Simulation summary

We ran DFT-r2SCAN on MnNiAs [Pnma] and found that its formation energy from the elements is -0.40 eV atom⁻¹.
When germanium-site gallium in NbRhGe [F-43m] is calculated with r2SCAN with HSE06 band edges, the acceptor ionization energy (0/−) is 0.01 eV and the acceptor level (0/−) below E_c is 1.34 eV.